According to PBEsol+SOC, CsVI3 (No. 194) (remark: not the ground state) has a calculated Eg of 0.48 eV.
According to r²SCAN, Ta4VMo5 (No. 123) has an elastic modulus c11 of 393 GPa, an elastic modulus c12 of 160 GPa, an elastic modulus c13 of 162 GPa, an elastic modulus c33 of 397 GPa, an elastic modulus c44 of 49.2 GPa and an elastic modulus c66 of 55.2 GPa.
At the HSE level, a Br-for-Se substitution in scandium(III) selenide (No. 12) (on the 4i (0.26, 0, 0.75) site) shows a donor level (1+/0) above Ev of 1.39 eV and a donor level (1+/0) below Ec of 0.01 eV.
According to r²SCAN with spin–orbit coupling, electrons in BaCaSi (Pnma) (remark: The undoped crystal's own electrons and holes change the coefficient by 10 μV/K or more up to 10¹⁸ per cm³ at 600 K and up to 10¹⁹ at 900 K, and the second set's often at heavier doping and lower temperature too. Those values hang on the gap, and on giving electrons and holes the same relaxation time. r2SCAN usually makes a gap too narrow. HSE06 gives these bands a gap of 0.68 eV) has a largest ratio of power factor to scattering time at room temperature of 2.5 ×10¹⁰ W/(m K² s) and a largest ratio of power factor to scattering time at 900 K of 17 ×10¹⁰ W/(m K² s).
According to r²SCAN+rVV10, C18H12 (No. 15) has an electron effective mass me* at 10° from a of 0.86 mₑ, an effective electron mass in the b direction of 2.1 mₑ and an electron effective mass along a direction 10° from the reciprocal axis c* of 4.1 mₑ.
At the r²SCAN level, ErMgPd (No. 189) shows a K0 of 80 GPa.
According to r²SCAN with spin–orbit coupling, silver periodate (No. 88) (remark: The undoped crystal's own electrons and holes change the coefficient by 10 μV/K or more up to 10¹⁸ per cm³ at 300 K, up to 10²⁰ at 600 K and up to 10²¹ at 900 K, and the second set's often at heavier doping and lower temperature too. Those values, of which some even have their sign reversed, hang on the gap, and on giving electrons and holes the same relaxation time. r2SCAN usually makes a gap too narrow. HSE06 gives these bands a gap of 1.62 eV; The holes are so heavy that they may hop rather than move in bands, which the calculation assumes) has an intrinsic electrical conductivity divided by the relaxation time at room temperature of 0.0023 ×10¹⁸ per Ω m s, an intrinsic electrical conductivity divided by the relaxation time at 600 K of 0.30 ×10¹⁸ per Ω m s and an intrinsic electrical conductivity divided by the relaxation time at 900 K of 1.8 ×10¹⁸ per Ω m s.
According to r²SCAN+rVV10, La6IrSe5 (C2/m) has a heat of formation of -2.03 eV atom⁻¹.
According to r²SCAN, Ti2Fe3Si (P63/mmc) has a Ti 3d orbital occupancy per atom of 2.9, an occupied Ti 3d band center relative to the Fermi level of -2.01 eV, a Fe 3d orbital occupancy per atom of 6.8, an occupied Fe 3d band center relative to the Fermi level of -2.63 eV, a Si 3p orbital occupancy per atom of 3.3 and an occupied Si 3p band center relative to the Fermi level of -4.08 eV.
According to r²SCAN+rVV10, PuBr2Cl6 (No. 15) has an average electron effective mass of 39.00 mₑ.
At the r²SCAN+rVV10 level, CH4NaO7P2Sm (No. 14) shows a K0 of 63 GPa.
At the r²SCAN level, D019 Mn3Ga (for T = 600 K) (remark: metallic, and in good metals electrons carry most of the heat; the lattice part leaves out scattering by electrons, so may be too high) shows an a-axis phonon thermal conductivity κph of 5.1 W m⁻¹ K⁻¹, a lattice thermal conductivity κl in the b direction of 5.1 W m⁻¹ K⁻¹ and a lattice thermal conductivity along the c axis of 7.3 W m⁻¹ K⁻¹.
According to r²SCAN+rVV10, germanium selenide (No. 87) has an effective mass of conduction electrons within the a–b plane of 0.43 mₑ and an electron effective mass along c of 0.21 mₑ.
According to r²SCAN+rVV10, K2AuVS4 (No. 70) has an electric field gradient (EFG) Vzz at potassium nuclei of -1.54 ×10²¹ V/m², an EFG asymmetry (K) of 0.84, a K quadrupolar coupling constant CQ (absolute value) of 2.24 MHz, a highest pure quadrupole resonance frequency of potassium of 1.25 MHz and an electric field gradient (EFG) Vzz at vanadium nuclei of 0.195 ×10²¹ V/m².
According to r²SCAN+rVV10, Y5Co2Te2 (Cmcm) (remark: metallic, and in good metals electrons carry most of the heat) has a K/μ of 1.74, a longitudinal speed of sound of 4.38 km s⁻¹, a shear-wave speed cs of 2.50 km s⁻¹, a Debye velocity of 2.78 km s⁻¹, a Debye temperature θD of 283 K and a glass limit of κ_lat of 0.61 W m⁻¹ K⁻¹.
At the r²SCAN level, Cs2PdNp3O12 (R-3m) shows a calculated Eg of 1.22 eV.